DFT results

crystal; symmetry; theory; long-wavelength refractive index; electronic contribution to the dielectric constant; n(589 nm); optical birefringence (λ → ∞); birefringence at a wavelength of 589 nm; Abbe number (νd)
ordered Rb0.375K0.625Cl; R-3m; r2SCAN+rVV10 shifted to the HSE06 gap; 1.54; 2.39; 1.56; 0.000; 0.000; 51